First-principles data

At the r2SCAN with HSE06 band edges level, a vacant F site in Na5Nd4Si4O16F (I-4, #82) (in the growth that favours it most) (remark: further charges may be stable) shows a formation energy at the VBM for charge state +1 of -4.20 eV, a formation energy at the VBM for charge state 0 of 0.74 eV and a formation energy at the VBM for charge state -1 of 6.48 eV.
According to r2SCAN+rVV10, C13H11BrO2 (P21, #4) has an effective mass of electrons of 10.00 mₑ.
According to r2SCAN meta-GGA, Cr4Fe (C2/m, #12) has a second-order elastic constant C11 of 286 GPa, a second-order elastic constant C12 of 53.9 GPa, a second-order elastic constant C13 of 53.5 GPa, a second-order elastic constant C22 of 292 GPa, a second-order elastic constant C23 of 51.8 GPa and a second-order elastic constant C33 of 269 GPa.
At the r2SCAN meta-GGA level, Pt2GaSn (P-6m2) shows a free-carrier plasma frequency of 7.59 eV, a root mean square (RMS) electron velocity on the Fermi surface of 11.1 ×10⁵ m/s, a ρ_0 × λ of 9.71 ×10⁻¹⁶ Ω m², a minimum plasma frequency of 5.77 eV, a ħω_p (max) of 8.35 eV and a ρλ product along the best axis of 8.12 ×10⁻¹⁶ Ω m².
According to r2SCAN meta-GGA, Y2Pt4GaAl3 (P-4m2) has a 450 nm reflectance of 44 %, a 550 nm reflectance of 56 %, a 633 nm reflectance of 61 % and a 650 nm reflectance of 62 %.
At the r2SCAN+rVV10 level, Ca2AuAs (Amm2, #38) shows a second-order elastic constant C44 of 12.4 GPa, a second-order elastic constant C55 of 37.7 GPa and a second-order elastic constant C66 of 40.7 GPa.
At the r2SCAN meta-GGA level, MoSBr (F-43m, #216) shows a position of the strongest infrared absorption band of 161 cm⁻¹, an IR intensity of the most intense mode of 46.4 km/mol, a summed IR intensity ΣI_IR of 83.9 km/mol and a highest polar LO phonon frequency of 467 cm⁻¹.
According to r2SCAN meta-GGA, CaNi2Zn5 (Immm, #71) has an EFG V_zz (Ca) of 3.14 ×10²¹ V/m², a η_Q(Ca) of 0.27, a modulus of the calcium nuclear quadrupole coupling e²Qq/h of 3.09 MHz and a highest zero-field quadrupole resonance frequency of the Ca nuclei of 0.658 MHz.